Calculated properties

According to DFT (r2SCAN), O as an interstitial at the interface of PtSi(001) on Si(001) (0.84×10¹⁴ per cm²) (remark: another sort of site lies lower; an idealized interface; this method failed its lab check) has a ΔE (interstitial in Si bulk minus main interface site) of 1.22 eV, an energy of an interstitial at the interface relative to the main interface site of 0.00 eV, an energy of an interstitial in PtSi away from the interface, relative to the main interface site of 2.79 eV and an E(Pt site, bulk PtSi) − E(main interface site) of 1.70 eV.

According to hybrid DFT (HSE06), Fe in place of Al or Ga at the interface of AlAs on GaAs(001) (1.56×10¹⁴ per cm²) has an E(Ga site, bulk GaAs) − E(main interface site) of 0.00 eV, an energy difference ΔE when replacing Ga in the fourth GaAs atomic layer, measured from the main interface site of 0.01 eV, a substitutional impurity energy on the gallium site in the second atomic plane of GaAs, referenced to the principal interface site of 0.00 eV and an E(Al site, bulk AlAs) − E(main interface site) of 0.01 eV.